fluorite ceric oxide, at p = 2 GPa by DFT (PBEsol) -> static dielectric constant 27.3 [measured: CeO2 (Fm-3m) at ambient pressure: static permittivity 26 (bulk)]
Al2Te5 (C2/m, monoclinic) by r²SCAN+rVV10 -> static dielectric constant 24.1